Simulation summary

Formula & Symmetry & Method & Result \\
\hline
Sc$_{3}$AgGa$_{3}$ & C2/m & r²SCAN & average QTAIM charge of Sc 1.52 e; average QTAIM charge of Ag -1.00 e; average QTAIM charge of Ga -1.19 e \\
Ni8RhPt2 & C2/m & r²SCAN & average QTAIM charge of Ni 0.18 e; average QTAIM charge of Rh -0.31 e; average QTAIM charge of Pt -0.56 e \\
RbTl$_{2}$BiBr$_{6}$ & R3 & r2SCAN+rVV10 & average QTAIM charge of Rb 0.85 e; average QTAIM charge of Tl 0.70 e; average QTAIM charge of Bi 1.55 e; average QTAIM charge of Br -0.63 e \\
Ag6BrCl5 & P3m1 & r2SCAN+rVV10 & average QTAIM charge of Ag 0.58 e; average QTAIM charge of Br -0.47 e; average QTAIM charge of Cl -0.60 e \\
Y$_{6}$Pd$_{2}$Ga & Immm & r²SCAN & average QTAIM charge of Y 1.15 e; average QTAIM charge of Pd -2.26 e; average QTAIM charge of Ga -2.36 e \\
AuHf$_{3}$N$_{2}$ & P6$_{3}$/mmc & r²SCAN & average QTAIM charge of Au -1.58 e; average QTAIM charge of Hf 1.87 e; average QTAIM charge of N -2.01 e \\
LiCa$_{4}$F$_{10}$ & C2/m & r²SCAN & average QTAIM charge of Li 0.92 e; average QTAIM charge of Ca 1.70 e; average QTAIM charge of F -0.77 e \\
Ba$_{2}$AcAg$_{5}$Se$_{6}$ & C2/m & r2SCAN+rVV10 & average QTAIM charge of Ag 0.24 e; average QTAIM charge of Ba 1.46 e; average QTAIM charge of Ac 1.96 e; average QTAIM charge of Se -1.01 e \\
BaEuGa4O8 & Imm2 & r²SCAN & average QTAIM charge of Ba 1.65 e; average QTAIM charge of Eu 1.71 e; average QTAIM charge of Ga 1.89 e; average QTAIM charge of O -1.36 e \\
Mg$_{4}$IrPd$_{3}$ & P4/mmm & r²SCAN & average QTAIM charge of Mg 1.59 e; average QTAIM charge of Ir -1.93 e; average QTAIM charge of Pd -1.48 e \\
Br6 Cs2 W1 & Fm-3m & r2SCAN+U+rVV10 & average QTAIM charge of Cs 0.85 e; average QTAIM charge of W 1.85 e; average QTAIM charge of Br -0.59 e \\
Fe$_{4}$O$_{5}$F$_{3}$ & P1 & r2SCAN+U & average QTAIM charge of Fe 1.99 e; average QTAIM charge of O -1.13 e; average QTAIM charge of F -0.78 e \\
La$_{2}$PdSi & P2$_{1}$/m & r²SCAN & average QTAIM charge of La 1.38 e; average QTAIM charge of Pd -1.39 e; average QTAIM charge of Si -1.37 e \\
ZnNi2F6 & P42/mnm & r2SCAN+U & average QTAIM charge of Zn 1.53 e; average QTAIM charge of Ni 1.51 e; average QTAIM charge of F -0.76 e \\
Cu$_{3}$Cr$_{4}$(PO$_{4}$)$_{6}$ & P-1 & r2SCAN+U & average QTAIM charge of Cu 1.35 e; average QTAIM charge of Cr 1.99 e; average QTAIM charge of P 3.89 e; average QTAIM charge of O -1.47 e \\
NaMgNpBr$_{6}$ & P-31c & r2SCAN+U & average QTAIM charge of Na 0.89 e; average QTAIM charge of Mg 1.72 e; average QTAIM charge of Np 2.01 e; average QTAIM charge of Br -0.77 e \\
NaMn(SCN)3·3H2O & P-3 & r2SCAN+rVV10 & average QTAIM charge of Na 0.89 e; average QTAIM charge of Mn 1.48 e; average QTAIM charge of C 0.54 e; average QTAIM charge of O -1.24 e; average QTAIM charge of N -1.47 e; average QTAIM charge of H 0.60 e \\
Ta$_{2}$Ni$_{3}$Pt$_{2}$ & C2/m & r²SCAN & average QTAIM charge of Ta 1.55 e; average QTAIM charge of Ni -0.32 e; average QTAIM charge of Pt -1.08 e \\
ScNiCuIn & F-43m & r²SCAN & average QTAIM charge of Sc 1.52 e; average QTAIM charge of Ni -0.84 e; average QTAIM charge of Cu -0.59 e; average QTAIM charge of In -0.09 e \\
CsK$_{2}$AcI$_{6}$ & R3 & r2SCAN+rVV10 & average QTAIM charge of Cs 0.84 e; average QTAIM charge of K 0.83 e; average QTAIM charge of Ac 2.07 e; average QTAIM charge of I -0.76 e \\
CaHo$_{2}$S$_{4}$ & Pnma & r²SCAN & average QTAIM charge of Ca 1.55 e; average QTAIM charge of Ho 1.98 e; average QTAIM charge of S -1.38 e \\
Na$_{2}$CdZn$_{2}$O$_{4}$ & C2/m & r²SCAN & average QTAIM charge of Na 0.87 e; average QTAIM charge of Cd 1.22 e; average QTAIM charge of Zn 1.18 e; average QTAIM charge of O -1.33 e \\
C$_{16}$H$_{14}$N$_{4}$O & P2$_{1}$ & r2SCAN+rVV10 & average QTAIM charge of O -1.14 e; average QTAIM charge of N -0.80 e \\
Ni$_{6}$ZnAl$_{5}$ & Cmmm & r²SCAN & average QTAIM charge of Ni -1.59 e; average QTAIM charge of Zn 0.16 e; average QTAIM charge of Al 1.88 e \\